Calculated properties

Calculations on trigonal Al₂Ga₇ in No. 162 with r2SCAN meta-GGA yield a reflectance at 450 nm of 95 %, a reflectance at 550 nm of 94 %, a reflectance at 633 nm of 94 % and a reflectance at 650 nm of 94 %.

Calculations on monoclinic TaTi₃Hf₂N₆ in No. 12 with r2SCAN meta-GGA yield a reflectance at 450 nm of 55 %, a reflectance at 550 nm of 80 %, a reflectance at 633 nm of 87 % and a reflectance at 650 nm of 88 %.

With r2SCAN meta-GGA, we obtain for BaPt2GeBi in P21/m a reflectance at 450 nm of 40 %, a reflectance at 550 nm of 53 %, a reflectance at 633 nm of 52 % and a reflectance at 650 nm of 52 %.

With r2SCAN meta-GGA, we obtain for orthorhombic ZnPt₂Y₂ in No. 71 a reflectance at 450 nm of 38 %, a reflectance at 550 nm of 53 %, a reflectance at 633 nm of 59 % and a reflectance at 650 nm of 60 %.

With r2SCAN meta-GGA, we obtain for tetragonal RhLa₂CaBa in No. 123 a reflectance at 450 nm of 48 %, a reflectance at 550 nm of 51 %, a reflectance at 633 nm of 53 % and a reflectance at 650 nm of 53 %.

Calculations on hexagonal Fe₃WSc₂ in No. 194 with r2SCAN meta-GGA yield a reflectance at 450 nm of 48 %, a reflectance at 550 nm of 52 %, a reflectance at 633 nm of 56 % and a reflectance at 650 nm of 57 %.

With r2SCAN meta-GGA, we obtain for tetragonal CuPd₃Ba₂Ge₄ in No. 115 a reflectance at 450 nm of 36 %, a reflectance at 550 nm of 61 %, a reflectance at 633 nm of 67 % and a reflectance at 650 nm of 67 %.

Calculations on Chevrel-phase Mo₆BiSe₈ with r2SCAN meta-GGA yield a reflectance at 450 nm of 45 %, a reflectance at 550 nm of 44 %, a reflectance at 633 nm of 39 % and a reflectance at 650 nm of 39 %.

With r2SCAN+rVV10, we obtain for hexagonal TiLa₃Sb₅ in No. 193 a reflectance at 450 nm of 48 %, a reflectance at 550 nm of 46 %, a reflectance at 633 nm of 50 % and a reflectance at 650 nm of 50 %.

Calculations on hexagonal CuNi₄La in No. 187 with r2SCAN meta-GGA yield a reflectance at 450 nm of 55 %, a reflectance at 550 nm of 60 %, a reflectance at 633 nm of 64 % and a reflectance at 650 nm of 64 %.

With r2SCAN meta-GGA, we obtain for hexagonal WSc₆Te₂ in No. 189 a reflectance at 450 nm of 46 %, a reflectance at 550 nm of 49 %, a reflectance at 633 nm of 56 % and a reflectance at 650 nm of 56 %.

Calculations on monoclinic Au₅Ag₂Sr₄ in No. 10 with r2SCAN meta-GGA yield a reflectance at 450 nm of 50 %, a reflectance at 550 nm of 52 %, a reflectance at 633 nm of 49 % and a reflectance at 650 nm of 48 %.

With r2SCAN+rVV10, we obtain for tetragonal LaCaSe₂ in No. 141 a reflectance at 450 nm of 10 %, a reflectance at 550 nm of 12 %, a reflectance at 633 nm of 17 % and a reflectance at 650 nm of 15 %.

With r2SCAN meta-GGA, we obtain for CuAu2 in C2/m a reflectance at 450 nm of 51 %, a reflectance at 550 nm of 61 %, a reflectance at 633 nm of 71 % and a reflectance at 650 nm of 74 %.

Calculations on Sr2AuSn in P21/m with r2SCAN meta-GGA yield a reflectance at 450 nm of 43 %, a reflectance at 550 nm of 48 %, a reflectance at 633 nm of 54 % and a reflectance at 650 nm of 55 %.

Calculations on tetragonal Zn₄Ag₄Mg in No. 139 with r2SCAN meta-GGA yield a reflectance at 450 nm of 71 %, a reflectance at 550 nm of 77 %, a reflectance at 633 nm of 82 % and a reflectance at 650 nm of 83 %.